Calculated properties

We ran r2SCAN on intermetallic MgZn6Ga2 (space group Immm, orthorhombic) and found that its E_form is 0.04 eV atom⁻¹.

When Zr2Hf2CN3 (space group Pmmm, orthorhombic) is calculated with LAK (remark: doubtful: it includes the strain energy of another functional's geometry), the E_form is -1.65 eV atom⁻¹.

We ran r2SCAN on Ca2HfTiN4 (calcium hafnium titanium nitride) (space group P2/m, monoclinic) and found that its E_form is -1.69 eV atom⁻¹.

When ThZr2O6 (thorium zirconium oxide) (space group C2/m, monoclinic) is calculated with r2SCAN, the E_form is -3.82 eV atom⁻¹.

Experiment gives SnSb4Te7 (P-3m1) a formation enthalpy of -202.4 kJ/mol (298 K, EMF measurements). When SnSb4Te7 (space group P-3m1) is calculated with vdW-DF2, the E_form is -0.14 eV atom⁻¹.

We ran r2SCAN on La2Ti4O11 (lanthanum titanium oxide) (space group P21, monoclinic) and found that its E_form is -3.43 eV atom⁻¹.

When Ni22Ge7S4 (space group Amm2, orthorhombic) is calculated with r2SCAN+rVV10, the E_form is -0.28 eV atom⁻¹.

We ran r2SCAN+D3(BJ) on TiNbSe4 (titanium niobium selenide) (space group P2/m, monoclinic) and found that its E_form is -1.12 eV atom⁻¹.